Computed values

Hf$_2$Ni$_3$Cu$_4$ (C2/m); r²SCAN; intensity reflection coefficient at 450 nm: 53 %; intensity reflection coefficient at 550 nm: 57 %; intensity reflection coefficient at 633 nm: 62 %; intensity reflection coefficient at 650 nm: 63 %
Zr3NiPd2Zn3 (P-62m); r²SCAN; intensity reflection coefficient at 450 nm: 54 %; intensity reflection coefficient at 550 nm: 58 %; intensity reflection coefficient at 633 nm: 59 %; intensity reflection coefficient at 650 nm: 59 %